Calculations on the (10$\bar{1}$0) surface of rhombohedral ZrTiN$_2$ [#166] (5.4 Å slab) with PBEsol yield a work function of 3.82 eV.
With r2SCAN+rVV10, we obtain for orthorhombic Po$_2$O$_3$(CO$_3$) [#36] a density of 6.97 g/cm³, an energy above competing phases of 34 meV/atom and a cohesive energy of 4.50 eV/atom.
Calculations on monoclinic BaSnSiS$_4$ [#4] with r2SCAN+rVV10 yield a net moment of 0.00 μB per atom.
With PBEsol, we obtain for antiperovskite Sc$_3$AlN an electron-phonon coupling constant λ of 0.169 and an electrons' mean free path at 300 K of 9.929 nm.
Calculations on cubic Na$_3$TaSe$_4$ [#217] with r2SCAN yield an energy of formation of -1.16 eV per atom.
Calculations on rhombohedral Y$_4$O$_5$Cl$_2$ [#166] with r2SCAN+D4 yield a static permittivity of 11.0.
Calculations on hexagonal Tl$_3$OI [#194] with PBEsol's harmonic phonons yield a zero-point shift of the gap at a fixed lattice of -65 meV and a shift of the gap at 300 K at a fixed lattice of -106 meV.
With r2SCAN, we obtain for hexagonal TiPdBe$_2$ [#194] a shear modulus of 63 GPa and a Young's modulus of 166 GPa.